Simulation summary

| compound | symmetry | method | result |
|---|---|---|---|
| Ta2ReBe2 | P4/mbm, No. 127 | DFT (r2SCAN) | smallest beryllium–beryllium separation d_min 2.11 Å; shortest Ta–Be bond length 2.45 Å; shortest Re–Be bond length 2.52 Å |
| Yb4Ru7Sb6 | Im-3m, No. 229 | DFT (r2SCAN) | shortest Ru–Sb bond length 2.71 Å; shortest Yb–Ru bond length 3.06 Å |